formula; space group; method; result
fergusonite NbYO4; C2/c; PBEsol; "unit cell volume (Z = 4) 289.6 Å³; volume per atom 12.07 Å³"
GaIn3As3Sb; R3m; MACE-MPA-0 (machine-learned potential); "unit cell volume (hexagonal axes) 713.7 Å³; number of formula units Z 3; volume per atom 29.74 Å³"